First-principles data

Si3C (Imm2, No. 44) by DFT (r2SCAN) → lowest Γ-point phonon frequency excluding acoustic modes (imaginary reported as negative) 75.87 cm-1
KAg3ZrSe4 (P-43m, No. 215), +1.6% [110] uniaxial strain, lateral dimensions fixed by hybrid DFT (HSE06) → lowest Γ-point phonon frequency excluding acoustic modes (imaginary reported as negative) 39.59 cm-1
La3ScS6 (P3m1, No. 156) by DFT (r2SCAN) → lowest Γ-point phonon frequency excluding acoustic modes (imaginary reported as negative) 54.45 cm-1, relative permittivity εr (electronic contribution, averaged over directions) 6.805, polarization-averaged long-wavelength refractive index 2.609, birefringence (ne − no) -0.073
MoFe3Si2 (P4/mmm), +1.6% uniaxial strain along [001] by HISS → lowest Γ-point phonon frequency excluding acoustic modes (imaginary reported as negative) 146.0 cm-1
CuAgB2S4 (I-4, No. 82), under biaxial strain of +2.4% in the (100) plane, other dimensions fixed by hybrid DFT (HSE06) → lowest Γ-point phonon frequency excluding acoustic modes (imaginary reported as negative) 64.19 cm-1
Pb3GeS3Se (R3m, No. 160) by PET-MAD-S 1.6 (machine-learned potential) → lowest Γ-point phonon frequency excluding acoustic modes (imaginary reported as negative) -80.19 cm-1
HfRhCuSi2 (I-4m2, No. 119) by DFT (r2SCAN) → lowest Γ-point phonon frequency excluding acoustic modes (imaginary reported as negative) 99.16 cm-1
Nb2Ni (I4/mcm, No. 140), under biaxial strain of +1.6% in the (100) plane by DFT-PBEsol → lowest Γ-point phonon frequency excluding acoustic modes (imaginary reported as negative) 98.10 cm-1
Ge3Sn2S2Te3 (R3m, No. 160) by PET-OMat-S (machine-learned potential) → lowest Γ-point phonon frequency excluding acoustic modes (imaginary reported as negative) 28.92 cm-1
TiCo7 (Fm-3m, No. 225), in the unit cell of TiRh7 by MACE-MPA-0 (machine-learned potential) → lowest Γ-point phonon frequency excluding acoustic modes (imaginary reported as negative) 27.99 cm-1
TaNi2Pb (Fm-3m, No. 225) by DFT (LDA) → lowest Γ-point phonon frequency excluding acoustic modes (imaginary reported as negative) 111.7 cm-1
Co3Si (Pm-3m, No. 221) by MACE-MPA-0 (machine-learned potential) → lowest Γ-point phonon frequency excluding acoustic modes (imaginary reported as negative) 144.5 cm-1